Cs3Sc8Zr4O8N8 (P321, no. 150) / r2SCAN+rVV10 / unit cell volume: 436.2 Å³ / number of formula units Z: 1 / volume per atom: 14.07 Å³
LiCuZr4Sb6 (I-42m, no. 121) / DFT (PBEsol) / unit-cell volume (Z = 2): 522.3 Å³
orthorhombic YFeO3 / r2SCAN+rVV10 / cell volume V (Z = 4): 222.4 Å³ / volume per atom: 11.12 Å³
Rb2Au2Zr2PN3 (Fmm2, no. 42) / PET-OMAD-S (machine-learned potential) / cell volume (Z = 4): 997.6 Å³
Nb8FeCoSi2 (P422, no. 89) / DFT (PBE) / conventional cell volume (Z = 1): 192.9 Å³
TlHg5Br11 (C2/m, no. 12) / r2SCAN+rVV10 / cell volume (34 atoms): 1056 Å³
WVN2 (C2/c, no. 15) / DFT (PBEsol) / unit-cell volume: 295.7 Å³ / number of atoms in the cell: 32
SI2 (P4_2/mnm, no. 136) / r2SCAN+D3(BJ) / unit-cell volume (6 atoms): 228.2 Å³ / volume per atom: 38.04 Å³